Calculated properties

r2SCAN meta-GGA run on Zr2Pd3Cu [P4mm, #99] finished: energy above the convex hull = 0.0 meV per atom, cohesive energy Ec = 5.26 eV atom⁻¹, DOS at the Fermi level = 0.30 per eV per atom, bare electronic specific heat coefficient γ = 4.26 mJ/(mol K²), density = 9.34 g cm⁻³
r2SCAN meta-GGA run on ScRuZn [I4mm, #107] finished: energy above the convex hull = 65 meV per atom, cohesive energy Ec = 4.35 eV atom⁻¹, DOS at the Fermi level = 0.61 per eV per atom, bare electronic specific heat coefficient γ = 4.32 mJ/(mol K²), density = 7.38 g cm⁻³